## platinum telluride PtTe (No. 166), uniaxial strain ∥ [1-100]: -1.2%
rev-vdW-DF2 results
lowest optical phonon at the zone centre (negative if imaginary): 88.43 cm⁻¹